First-principles data

We ran r2SCAN+DMFT at 600 K with a fixed double counting, paramagnetic on rhombohedral Ta-Mn-Al compound Ta2MnAl3 in R-3m (double counting: fixed, kelvin: 600) and found that its paramagnet's gap by DMFT is 0.0 eV and its largest instantaneous local moment along one axis by DMFT is 2.45 μB.
We ran r2SCAN+DMFT at 600 K with a fixed double counting, paramagnetic on orthorhombic Y2CrNiSi4 (yttrium chromium nickel silicide) in Pmmn (double counting: fixed, bands: r2scan, kelvin: 600) and found that its paramagnet's gap by DMFT is 0.0 eV, its lasting local moment by DMFT is 1.57 μB and its instantaneous local moment by DMFT is 2.49 μB.
We ran PBEsol+DMFT at 600 K with a fixed double counting, paramagnetic on tetragonal Co-Ni-Ga compound CoNi6Ga in P4/mmm and found that its paramagnet's gap by DMFT is 0.0 eV, its mass enhancement by DMFT is 2.71, its electronic heat capacity coefficient γ by DMFT, per formula unit is 155.0 mJ/(mol K²), its largest instantaneous local moment along one axis by DMFT is 1.78 μB and its paramagnet's largest lasting local moment along one axis by DMFT is 1.36 μB.
When monoclinic Mn-Fe-Ga compound MnFe2Ga3 in C2/m (double counting: fixed, bands: pbesol, kelvin: 600) is calculated with PBEsol+DMFT at 600 K with a fixed double counting, paramagnetic, the paramagnet's gap by DMFT is 0.0 eV, the lasting local moment by DMFT is 2.97 μB and the largest instantaneous local moment along one axis by DMFT is 3.25 μB.
We ran r2SCAN+DMFT at 600 K with a fixed double counting, paramagnetic on Fe2CoAl in Immm and found that its paramagnet's gap by DMFT is 0.0 eV, its largest instantaneous local moment along one axis by DMFT is 2.27 μB and its paramagnet's largest lasting local moment along one axis by DMFT is 1.71 μB.
When rhombohedral TlCrS2 (thallium chromium sulfide) in R3m is calculated with PBEsol+DMFT at 600 K with a fixed double counting, paramagnetic, the paramagnet's gap by DMFT is 0.3 eV, the largest instantaneous local moment along one axis by DMFT is 3.36 μB and the lasting local moment by DMFT is 3.14 μB.
When Cu4TeSe5 in Pmmn is calculated with PBEsol+DMFT at 600 K with a fixed double counting, paramagnetic, the paramagnet's gap by DMFT is 0.0 eV and the mass enhancement by DMFT is 1.00.
We ran r2SCAN+DMFT at 600 K with a fixed double counting, paramagnetic on thiospinel CuS4V2 (double counting: fixed, bands: r2scan, kelvin: 600) and found that its paramagnet's gap by DMFT is 0.0 eV, its paramagnet's largest lasting local moment along one axis by DMFT is 0.85 μB and its largest instantaneous local moment along one axis by DMFT is 1.97 μB. Measurements on CuS4V2 (spinel, Fd-3m) find a band gap of 0 eV (a metal, no gap).
We ran r2SCAN+DMFT at 600 K with a fixed double counting, paramagnetic on orthorhombic MoMnP (molybdenum manganese phosphide) in Pnma (double counting: fixed, bands: r2scan, kelvin: 600) and found that its paramagnet's gap by DMFT is 0.0 eV, its paramagnet's largest lasting local moment along one axis by DMFT is 0.88 μB and its largest instantaneous local moment along one axis by DMFT is 2.12 μB.
We ran PBEsol+DMFT at 600 K with a fixed double counting, paramagnetic on CrMn3Al2B4 in Pmm2 (double counting: fixed, bands: pbesol, kelvin: 600) and found that its paramagnet's gap by DMFT is 0.0 eV, its mass enhancement by DMFT is 1.89, its electronic heat capacity coefficient γ by DMFT, per formula unit is 40.9 mJ/(mol K²), its paramagnet's largest lasting local moment along one axis by DMFT is 0.80 μB and its largest instantaneous local moment along one axis by DMFT is 2.04 μB.
When orthorhombic Rh-Sn compound Rh5Sn3 in Pbam is calculated with r2SCAN+DMFT at 600 K with a fixed double counting, paramagnetic, the paramagnet's gap by DMFT is 0.0 eV, the mass enhancement by DMFT is 1.20, the electronic heat capacity coefficient γ by DMFT, per formula unit is 16.0 mJ/(mol K²), the largest instantaneous local moment along one axis by DMFT is 1.18 μB and the paramagnet's largest lasting local moment along one axis by DMFT is 0.10 μB.
When Hf3TaFe8 in P3m1 (double counting: fixed, kelvin: 600) is calculated with r2SCAN+DMFT at 600 K with a fixed double counting, paramagnetic, the paramagnet's gap by DMFT is 0.0 eV.
When orthorhombic KMoNbO6Sr in Fddd (double counting: following, bands: pbesol, kelvin: 600) is calculated with PBEsol+DMFT at 600 K, paramagnetic, the paramagnet's gap by DMFT is 0.0 eV, the mass enhancement by DMFT is 1.90, the electronic heat capacity coefficient γ by DMFT, per formula unit is 26.3 mJ/(mol K²), the paramagnet's largest lasting local moment along one axis by DMFT is 0.78 μB and the largest instantaneous local moment along one axis by DMFT is 1.81 μB.
We ran PBEsol+DMFT at 600 K with a fixed double counting, paramagnetic on monoclinic NiPtGe2 (nickel platinum germanide) in P2_1/m and found that its paramagnet's gap by DMFT is 0.0 eV, its mass enhancement by DMFT is 1.14, its electronic heat capacity coefficient γ by DMFT, per formula unit is 4.0 mJ/(mol K²), its largest instantaneous local moment along one axis by DMFT is 0.98 μB and its paramagnet's largest lasting local moment along one axis by DMFT is 0.07 μB.
We ran PBEsol+DMFT at 600 K with a fixed double counting, paramagnetic on Co6Al19 in C2/m and found that its paramagnet's gap by DMFT is 0.0 eV, its mass enhancement by DMFT is 1.13, its electronic heat capacity coefficient γ by DMFT, per formula unit is 18.9 mJ/(mol K²), its largest instantaneous local moment along one axis by DMFT is 1.33 μB and its paramagnet's largest lasting local moment along one axis by DMFT is 0.06 μB.
We ran PBEsol+DMFT at 600 K with a fixed double counting, paramagnetic on hexagonal TmNiP (thulium nickel phosphide) in P6_3/mmc (remark: 4f levels left out; 4f moments left out) and found that its paramagnet's gap by DMFT is 0.0 eV, its mass enhancement by DMFT is 1.09, its electronic heat capacity coefficient γ by DMFT, per formula unit is 3.2 mJ/(mol K²), its largest instantaneous local moment along one axis by DMFT is 0.98 μB and its paramagnet's largest lasting local moment along one axis by DMFT is 0.03 μB.
When cubic Ti3Mn2FeN (titanium manganese iron nitride) in F-43m (double counting: fixed, bands: pbesol, kelvin: 600) is calculated with PBEsol+DMFT at 600 K with a fixed double counting, paramagnetic, the paramagnet's gap by DMFT is 0.0 eV, the mass enhancement by DMFT is 1.70, the electronic heat capacity coefficient γ by DMFT, per formula unit is 34.0 mJ/(mol K²), the paramagnet's largest lasting local moment along one axis by DMFT is 0.87 μB and the largest instantaneous local moment along one axis by DMFT is 2.27 μB.
When tulameenite (CuFePt2) (double counting: fixed, bands: r2scan, kelvin: 600) is calculated with r2SCAN+DMFT at 600 K with a fixed double counting, paramagnetic, the paramagnet's gap by DMFT is 0.0 eV, the paramagnet's largest lasting local moment along one axis by DMFT is 2.78 μB and the largest instantaneous local moment along one axis by DMFT is 2.95 μB.
We ran PBEsol+DMFT at 600 K with U = 6.6 eV, J = 0.76 eV and a fixed double counting, paramagnetic on CrFe3B3 in Pnma (u: 6.6, j: 0.76, double counting: fixed, bands: pbesol, kelvin: 600) and found that its paramagnet's gap by DMFT is 0.0 eV, its mass enhancement by DMFT is 2.63, its electronic heat capacity coefficient γ by DMFT, per formula unit is 89.6 mJ/(mol K²), its paramagnet's largest lasting local moment along one axis by DMFT is 1.25 μB and its largest instantaneous local moment along one axis by DMFT is 2.19 μB.
When Li2CoNi6Ga3 in I4/mmm (double counting: fixed, bands: r2scan, kelvin: 600) is calculated with r2SCAN+DMFT at 600 K with a fixed double counting, paramagnetic, the paramagnet's gap by DMFT is 0.0 eV, the paramagnet's largest lasting local moment along one axis by DMFT is 1.07 μB and the largest instantaneous local moment along one axis by DMFT is 1.63 μB.
When orthorhombic Cu2Se3 (copper selenide) in Fdd2 is calculated with r2SCAN+DMFT at 600 K with a fixed double counting, paramagnetic, the paramagnet's gap by DMFT is 0.0 eV, the mass enhancement by DMFT is 1.01, the electronic heat capacity coefficient γ by DMFT, per formula unit is 3.4 mJ/(mol K²), the largest instantaneous local moment along one axis by DMFT is 0.46 μB and the paramagnet's largest lasting local moment along one axis by DMFT is 0.02 μB.
We ran PBEsol+DMFT at 600 K with a fixed double counting, paramagnetic on orthorhombic Lu2V3Ge4 (lutetium vanadium germanide) in Pnma (double counting: fixed, bands: pbesol, kelvin: 600) and found that its paramagnet's gap by DMFT is 0.0 eV, its mass enhancement by DMFT is 1.36, its electronic heat capacity coefficient γ by DMFT, per formula unit is 15.7 mJ/(mol K²), its paramagnet's largest lasting local moment along one axis by DMFT is 0.38 μB and its largest instantaneous local moment along one axis by DMFT is 1.99 μB.
When hexagonal VPdAs (vanadium palladium arsenide) in P-62m (double counting: fixed, bands: r2scan, kelvin: 600) is calculated with r2SCAN+DMFT at 600 K with a fixed double counting, paramagnetic, the paramagnet's gap by DMFT is 0.0 eV, the paramagnet's largest lasting local moment along one axis by DMFT is 1.90 μB and the largest instantaneous local moment along one axis by DMFT is 2.55 μB.
We ran PBEsol+DMFT at 600 K with a fixed double counting, paramagnetic on Ru3Al2Si in Cmmm and found that its paramagnet's gap by DMFT is 0.0 eV, its mass enhancement by DMFT is 1.15, its electronic heat capacity coefficient γ by DMFT, per formula unit is 9.2 mJ/(mol K²), its instantaneous local moment by DMFT is 1.402 μB and its lasting local moment by DMFT is 0.10 μB.
When hexagonal Ti3Fe3GaGe2 (titanium iron gallium germanide) in P-62m (double counting: fixed, bands: pbesol, kelvin: 600) is calculated with PBEsol+DMFT at 600 K with a fixed double counting, paramagnetic, the paramagnet's gap by DMFT is 0.0 eV, the mass enhancement by DMFT is 2.50, the electronic heat capacity coefficient γ by DMFT, per formula unit is 52.5 mJ/(mol K²), the paramagnet's largest lasting local moment along one axis by DMFT is 0.94 μB and the largest instantaneous local moment along one axis by DMFT is 1.97 μB.
When VMn3C in Pm-3m (j: 0.85, double counting: fixed, bands: r2scan, kelvin: 600) is calculated with r2SCAN+DMFT at 600 K with J = 0.85 eV and a fixed double counting, paramagnetic, the paramagnet's gap by DMFT is 0.0 eV, the paramagnet's largest lasting local moment along one axis by DMFT is 1.27 μB and the largest instantaneous local moment along one axis by DMFT is 2.44 μB.
We ran r2SCAN+DMFT at 600 K with a fixed double counting, paramagnetic on hexagonal Hf2Fe3Si (hafnium iron silicide) in P6_3/mmc and found that its paramagnet's gap by DMFT is 0.0 eV.
When orthorhombic VCrGaN (vanadium chromium gallium nitride) in Pnma (double counting: following, bands: r2scan, kelvin: 600) is calculated with r2SCAN+DMFT at 600 K, paramagnetic, the paramagnet's gap by DMFT is 0.0 eV, the lasting local moment by DMFT is 1.50 μB and the instantaneous local moment by DMFT is 2.45 μB.
When Ti3Mn3C in Fd-3m (double counting: fixed, bands: r2scan, kelvin: 600) is calculated with r2SCAN+DMFT at 600 K with a fixed double counting, paramagnetic, the paramagnet's gap by DMFT is 0.0 eV, the mass enhancement by DMFT is 1.36, the electronic heat capacity coefficient γ by DMFT, per formula unit is 23.6 mJ/(mol K²), the paramagnet's largest lasting local moment along one axis by DMFT is 0.43 μB and the largest instantaneous local moment along one axis by DMFT is 2.03 μB.
When rhombohedral In4Os3TcO14 (indium osmium technetium oxide) in R-3m (double counting: following, bands: r2scan, kelvin: 600) is calculated with r2SCAN+DMFT at 600 K, paramagnetic, the paramagnet's gap by DMFT is 0.0 eV, the lasting local moment by DMFT is 2.58 μB and the instantaneous local moment by DMFT is 2.84 μB.
When Nb8Fe7IrSb8 in F-43m (double counting: fixed, bands: pbesol, kelvin: 600) is calculated with PBEsol+DMFT at 600 K with a fixed double counting, paramagnetic, the paramagnet's gap by DMFT is 0.0 eV, the mass enhancement by DMFT is 1.11, the electronic heat capacity coefficient γ by DMFT, per formula unit is 15.0 mJ/(mol K²), the lasting local moment by DMFT is 0.08 μB and the largest instantaneous local moment along one axis by DMFT is 1.68 μB.
When cubic Ru-Fe-Sn compound Ru2FeSn in Fm-3m is calculated with PBEsol+DMFT at 600 K with a fixed double counting, paramagnetic, the paramagnet's gap by DMFT is 0.0 eV, the largest instantaneous local moment along one axis by DMFT is 2.99 μB and the paramagnet's largest lasting local moment along one axis by DMFT is 2.83 μB.